Within PBE+D3(BJ), Bi2Sb2Se3Te3 [#8] is found to have a cell volume V of 594.8 Å³ and a number of formula units Z of 2.
LaCa2Ba [#123] was studied in PBEsol, where its cell volume V (Z = 1) equals 172.4 Å³.
B2 MgAg [Pm-3m] was studied in PBEsol, where its cell volume V (2 atoms) equals 35.36 Å³.
Within r2SCAN+rVV10, LaRbS2 [#166] is found to have a cell volume V (hexagonal axes) of 364.2 Å³, a number of atoms in the cell of 12 and a volume per atom of 30.35 Å³.
Within r2SCAN, AgNO3 [R-3c] is found to have a cell volume V (hexagonal axes) of 390.0 Å³, a number of formula units Z of 6 and a volume per atom of 13.00 Å³.
Within PBEsol, Cu4BaP2 [#166] is found to have a cell volume V (hexagonal axes) of 339.0 Å³ and a number of atoms in the cell of 21.
Within PBEsol, TiAl3-type Ga3Ta is found to have a cell volume V of 124.4 Å³ and a number of formula units Z of 2.
AuCuRb2O4 [#38] was studied in PBEsol, where its cell volume V equals 328.4 Å³ and its number of formula units Z equals 2.
Fe3Cd2Ge [#166] was studied in PBEsol, where its cell volume V (hexagonal axes, 18 atoms) equals 258.1 Å³.
SnZnCu2S2TeSe [#8] was studied in MACE-MPA-0 (machine-learned potential), where its cell volume V (16 atoms) equals 374.2 Å³.
Co3Sr2O5 [#71] was studied in PBEsol, where its cell volume V (Z = 2) equals 237.8 Å³.
Within PBE+D3(BJ), VHfS4 [#164] is found to have a cell volume V of 227.2 Å³ and a number of formula units Z of 2.
Within vdW-DF-cx, BiLuSi2O7 [#5] is found to have a cell volume V of 291.3 Å³ and a number of formula units Z of 2.
Sn2GeSi [Pmm2] was studied in PET-MAD-S 1.6 (machine-learned potential), where its cell volume V equals 112.0 Å³ and its number of formula units Z equals 1.
AgAsSSe [#11] was studied in PBEsol, where its cell volume V equals 154.8 Å³ and its number of formula units Z equals 2.
Within r2SCAN, Ga2Sc [#191] is found to have a cell volume V (Z = 1) of 52.50 Å³.